Task: estimate the r2SCAN+U result for ScCr(BO3)2 (R-3).
Answer: conventional cell volume (hexagonal axes) 280.2 Å³ and number of atoms in the cell 30

Q: What does r2SCAN+U+rVV10 give for C₈H₁₆CoO₁₂ (#2)?
A: The volume of the unit cell (Z = 2) is 650.5 Å³.